First-principles data

compound  space group  theory  remark  result
Sn2InFe3  P6/mmm  optPBE-vdW  not the ground state  unit-cell volume 109.5 Å³; number of formula units Z 1
BeIrTa  Pnma  r2SCAN meta-GGA  -  unit-cell volume 160.0 Å³; number of atoms in the cell 12